compound & symmetry & theory & result \\
\hline
PtAl$_4$Ge & P4/mmm, #123 & r²SCAN+SOC & unit cell volume 106.6 Å³; number of formula units Z 1; volume per atom 17.76 Å³ \\
Cd3O2(SO4) & P-1 & r2SCAN meta-GGA & unit cell volume 280.8 Å³; number of atoms in the cell 20 \\
Hg$_2$Mo$_2$O$_7$ & P2/c, #13 & r2SCAN meta-GGA & unit cell volume 335.3 Å³; number of formula units Z 2 \\
IrAgCs$_{2}$Cl$_{6}$ & Fm$\bar{3}$m & DFT-LDA & unit cell volume (40 atoms) 960.2 Å³ \\
NiAg$_3$In$_2$ & Pm, #6 & PET-OMat-S (machine-learned potential) & unit cell volume (6 atoms) 108.1 Å³ \\
In$_2$ZnHfN$_4$ & Pm, #6 & MACE-MPA-0 (machine-learned potential) & unit cell volume (Z = 1) 119.3 Å³; volume per atom 14.91 Å³ \\
ringwoodite (dimagnesium silicate) & - & AM05 & unit cell volume (56 atoms) 535.1 Å³; volume per atom 9.555 Å³ \\
TcRhSi2 & Fm-3m & r2SCAN meta-GGA & unit cell volume (Z = 4) 202.4 Å³ \\
Rh$_2$Ni$_2$AsP & P4mm, #99 & r2SCAN meta-GGA & unit cell volume 74.85 Å³; number of formula units Z 1 \\
CsTaSe5 & Cmc21 & r²SCAN+rVV10 & unit cell volume (Z = 4) 1074 Å³ \\
WMo$_5$ & P-3m1, #164 & PET-OMAD-S (machine-learned potential) & unit cell volume 92.39 Å³; number of atoms in the cell 6 \\
CaNi$_3$ZnAl & P2/m, #10 & BEEF-vdW & unit cell volume (6 atoms) 92.82 Å³ \\
CsRbTlSb & Imm2 & GGA-PBEsol & unit cell volume (8 atoms) 333.0 Å³; volume per atom 41.62 Å³ \\
tungsten diphosphide & P6$_3$/mmc, #194 & PBEsol+SOC & unit cell volume (6 atoms) 97.73 Å³ \\
CsYAg$_8$ & C2/m, #12 & GGA-PBE & unit cell volume 563.5 Å³; number of formula units Z 2 \\
Sc$_4$SnSbN$_2$ & P-6m2, #187 & r2SCAN meta-GGA & unit cell volume (Z = 1) 135.2 Å³ \\
Sr5Mg & P-62m & r2SCAN meta-GGA & unit cell volume 295.6 Å³; number of atoms in the cell 6 \\
ordered TiTa$_{0.75}$Nb$_{0.25}$Te & I4mm, #107 & rev-vdW-DF2 & unit cell volume (24 atoms) 504.6 Å³ \\
ordered AlAs$_{0.25}$P$_{0.75}$ & P-43m, #215 & r2SCAN meta-GGA & unit cell volume (8 atoms) 168.4 Å³ \\
ScAgBr$_4$ & P2/m, #10 & MACE-MPA-0+D3(BJ) (machine-learned potential) & unit cell volume 170.5 Å³; number of atoms in the cell 6 \\
AlSiCN & Pmn2$_1$, #31 & r2SCAN meta-GGA & unit cell volume 83.12 Å³; number of formula units Z 2 \\
Ba$_2$Rh$_2$Sn & C2/c, #15 & r2SCAN meta-GGA & unit cell volume (Z = 4) 533.6 Å³; volume per atom 26.68 Å³ \\
HgGaTeI & P3m1, #156 & r²SCAN+rVV10 & unit cell volume 132.4 Å³; number of formula units Z 1; volume per atom 33.11 Å³ \\
Ca$_3$Au$_2$Zn$_3$ & Cmcm, #63 & r2SCAN meta-GGA & unit cell volume 718.1 Å³; number of atoms in the cell 32; volume per atom 22.44 Å³ \\